formula  space group  case  functional  electronic specific heat coefficient [mJ/(mol K²)]
Co2BiCu2In  P3m1  -  PBEsol+DMFT  20.988
NbWSSe3  P3m1  -  PBEsol+DMFT  7.896
CuClI(010) surface  P-1  11.7 Å film  PBEsol+DMFT  3.543
TiAuIn2 intermetallic  P4/mmm  -  PBEsol+DMFT  6.464
VSn4Te10  P-3m1  -3% uniaxial strain along [11-20], other dimensions held  PBEsol+DMFT  75.46
yttrium iron iodide YFeI  P-3m1  -  PBEsol+DMFT  14.994
ZrNi2Cd5 intermetallic  I4/mmm  on the lattice of ZrNi2Al5  PBEsol+DMFT  11.704
Zr2Ru3NiSi2Ge  Amm2  -  PBEsol+DMFT  15.489
Rh2Co3PtAl2 intermetallic  Pmmm  -  PBEsol+DMFT  73.432
VFeCoNi intermetallic  Pmmm  -  PBEsol+DMFT  23.148
zirconium molybdenum germanide Zr2MoGe2  P4/mbm  +3% biaxial strain in the (100) plane  PBEsol+DMFT  3.555
Nb6C  P-31m  -  PBEsol+DMFT  18.186
Cr4AuGeC2  P-6m2  -  PBEsol+DMFT  23.176
Pt2PdNi6 intermetallic  P42/mnm  -  PBEsol+DMFT  113.49
CoPt3Al2 intermetallic  Cm  -  PBEsol+DMFT  14.778
NiRhAl4  P4/mmm  -  PBEsol+DMFT  6.246
Ti2AuZn  I4/mmm  -  PBEsol+DMFT  14.136
MgTiFe4  F-43m  +0.5% uniaxial strain along [111]  PBEsol+DMFT  66.24
Sr2NbO4  I4/mmm  -  PBEsol+DMFT  13.265
Ru2CuAl  Pmmm  on the lattice of Pt2CuAl  PBEsol+DMFT  19.128
calcium cobalt carbide Ca3CoC4  C2/m  -  PBEsol+DMFT  18.296
titanium manganese antimonide TiMnSb  P4/nmm  (100) face, 6.1 Å film  PBEsol+DMFT  24.855
vanadium boride V3B4  Immm  -3% uniaxial strain along [001]  PBEsol+DMFT  8.015
VRe intermetallic  Imma  -  PBEsol+DMFT  2.708